Crystal  Space group  Case  Method  Remark  Result
ZnBeSe<sub>2</sub>  I-42d  -  mBJ  -  calculated min. direct gap 3.731 eV
AlZn<sub>2</sub>  Fm-3m  -  PBEsol  -  V/N 17.5 Å3/atom
tetragonal SrC<sub>2</sub>  -  -2.4% (110) biaxial strain  HSE06+BSE  -  E<sub>b</sub>^exc of the direct-exciton ground state 0.715 eV; real part of the complex refractive index at 589 nm with excitonic effects 2.021
Cs2PuBr4F2  C2/m  -  HSE06  -  calculated lowest direct bandgap 2.44 eV
ZrGe(110) [Pnma] on MgSiAs<sub>2</sub>(110) [I-42d]  -  -  r2SCAN+rVV10 with HSE06 band edges  this method failed a lab check: a barrier's change between two metals on one substrate  Schottky barrier Φ<sub>n</sub> 0.952 eV; Schottky barrier Φ<sub>p</sub> 0.804 eV
Bi<sub>4</sub>Ag<sub>4</sub>Ba<sub>3</sub>(001) surface  Immm  outermost layer BaBi<sub>2</sub>, subsurface Ba and, on the other side, outermost layer Ba, subsurface 2 Ag  r2SCAN+rVV10  -  average surface energy 0.80 J m-2; average isotropic surface stress (positive = tensile) 0.3 N/m
MnAlIrO6  P-31c  -  r2SCAN+U  -  shear modulus G 106 GPa; Young's modulus 261 GPa; Poisson's ratio ν 0.23; calculated density 7.16 g/cm^3; bulk modulus B 160 GPa; universal elastic anisotropy index 0.53
Re<sub>3</sub>Tl<sub>2</sub>S<sub>6</sub>  C2/c  -  r²SCAN  -  conduction-band effective mass at 22° from the c axis 0.89 m_0; effective electron mass at 13° to the [101] direction 1.7 m_0; electron mass parallel to the b-axis 5.3 m_0
OsLi<sub>2</sub>O<sub>4</sub>  P-1  189Os Mössbauer spectrum  r²SCAN  -  δ(Os) relative to the ¹⁸⁹Ir source -1.04 mm/s
ZrAl<sub>2</sub>O<sub>5</sub>  Cmcm  -  HISS  -  S-wave velocity of the polycrystalline material 4.378 km/s; elastic Debye temperature θ<sub>D</sub> 654.8 K
C<sub>16</sub>H<sub>14</sub>N<sub>2</sub>O<sub>4</sub>Zn  P-1  -  r2SCAN+rVV10  -  V/N 10.2 Å3/atom
SnGe<sub>5</sub>N<sub>8</sub>  F-43m  -  PBEsol  -  lowest q = 0 optical phonon frequency ν<sub>opt</sub> (minus sign if imaginary) 148.7 cm-1; relative permittivity ε<sub>r</sub> (electronic contribution, averaged over directions) 7.318; Tr(κ<sub>L</sub>)/3 at 300 K 31.13 W/m-K; mean κ<sub>lat</sub> of the monoisotopic crystal at T = 300 K 32.75 W/m-K; static refractive index n(0) averaged over directions 2.705; birefringence (n<sub>e</sub> − n<sub>o</sub>) 0.000
InBa<sub>3</sub>P<sub>3</sub>  Cmce  -  r2SCAN+rVV10  -  electron effective mass 0.65 m_0
Sr<sub>2</sub>SnS<sub>4</sub>(010) [Ama2] on top of Cu<sub>2</sub>O(110) [Pn-3m], coincidence cell 2  -  -  r2SCAN+rVV10 with HSE06 band edges  -  barrier height for holes going from Sr<sub>2</sub>SnS<sub>4</sub> to Cu<sub>2</sub>O -0.766 eV; barrier height for electrons going from Cu<sub>2</sub>O to Sr<sub>2</sub>SnS<sub>4</sub> 0.868 eV
anatase (TiO<sub>2</sub>)  -  Mg substitutional on Ti  HSE06  shallow levels aren't counted  most negative thermodynamically stable charge state -2 e
scotlandite (PbSO<sub>3</sub>)  -  hole transport  r2SCAN + spin-orbit coupling  -  maximum S²σ/τ at 300 K 8.3 ×10¹⁰ W/(m K² s); maximum S²σ/τ at 600 K 21 ×10¹⁰ W/(m K² s); maximum S²σ/τ at 900 K 36 ×10¹⁰ W/(m K² s)
Pd3Cu4Ag  I4/mmm  -  r²SCAN  -  free-carrier plasma energy without interband screening 5.62 eV; −ε′/ε″ (633 nm) 0.57; α<sub>s</sub> (opaque sample) 34 %; T<sub>lum</sub> (film thickness 10 nm) 28 %; hyperbolic window width 0.00 eV; average interband ε₂ between 800 and 2500 nm 31
SnInMg<sub>14</sub>  P4/mmm  -  r²SCAN  -  EFG tensor eigenvalue V<sub>zz</sub> for In 4.17 ×10²¹ V/m²; η of the EFG at In 0.00; modulus of the indium nuclear quadrupole coupling e²Qq/h 77.9 MHz; position of the highest-frequency peak in the indium NQR spectrum 13.0 MHz
BiY<sub>2</sub>O<sub>2</sub>  I4/mmm  -  r2SCAN+rVV10  -  near-Fermi-level density of states (DOS, window half-width ≈ 0.4 eV) 0.119 states/eV per atom
RuBaO<sub>4</sub>  Pnma  -  HSE06  -  calculated energy gap 2.42 eV
ZrAl3-type InPd<sub>3</sub>  I4/mmm  ε = +2% along [001], all other strain components zero  r2SCAN+SOC  -  near-Fermi-level density of states (DOS, window half-width ≈ 0.2 eV) 0.317 states/eV per atom; total energy per atom referenced to zero strain 3.793 meV per atom; σ (uniaxial, tension positive) 3.722 GPa
CeNiAl  P-62m  -  r²SCAN  -  intraband plasma frequency 1.96 eV; RMS Fermi velocity 2.08 ×10⁵ m/s; bulk resistivity × electron mean free path 30.0 ×10⁻¹⁶ Ω m²; smallest principal plasma frequency 1.50 eV; maximum plasma frequency 2.66 eV; ρλ product along the best axis 15.9 ×10⁻¹⁶ Ω m²
WTiB<sub>2</sub>  Amm2  -  r²SCAN  -  V/N 10.2 Å3/atom
Pa<sub>3</sub>ThO<sub>8</sub>  R-3m  -  r²SCAN  -  free-carrier plasma energy without interband screening 1.64 eV; smallest eigenvalue of the unscreened plasma frequency tensor 0.51 eV; lowest plasmon excitation energy 12.33 eV; α<sub>s</sub> (opaque sample) 77 %; T<sub>lum</sub> (film thickness 10 nm) 89 %; hyperbolic window width 0.04 eV
Al<sub>2</sub>Au<sub>2</sub>Ba  P4/nmm  -  PBEsol  -  V/N 22.2 Å3/atom
MnNiCuTe<sub>3</sub>  P2<sub>1</sub>/m  -  r2SCAN+rVV10  -  magnetic moment per atom 0.46 μB per atom
Li<sub>2</sub>GeSe<sub>3</sub>  Cm  -  PBEsol  -  lowest q = 0 optical phonon frequency ν<sub>opt</sub> (minus sign if imaginary) 34.48 cm-1
Ca2BiO4  Pbam  -  r²SCAN  -  intraband plasma frequency 1.88 eV; RMS Fermi velocity 2.52 ×10⁵ m/s; bulk resistivity × electron mean free path 36.6 ×10⁻¹⁶ Ω m²; smallest principal plasma frequency 1.43 eV; maximum plasma frequency 2.37 eV; ρλ product along the best axis 22.9 ×10⁻¹⁶ Ω m²
AlIn<sub>3</sub>NP<sub>3</sub>  Cm  -  r²SCAN  -  V/N 21.2 Å3/atom
S3SeVW  P3m1, no. 156  (0001)-plane biaxial strain: +1.5%, cell clamped out of plane  rVV10  -  lowest q = 0 optical phonon frequency ν<sub>opt</sub> (minus sign if imaginary) 25.89 cm-1
t-AlF<sub>3</sub>  -  Li in an interstitial position  DD-RSH-CAM  further charges may be stable  transition level ε(+1/0) measured from the VBM 13.65 eV; donor ionization energy (+1/0) 1.64 eV
BaSr2As4  Fdd2  at 300 K  r2SCAN+rVV10  -  frequency at 50% cumulative lattice thermal conductivity for 100 nm grains 38 cm-1; frequency at 90% cumulative lattice thermal conductivity for 100 nm grains 91 cm-1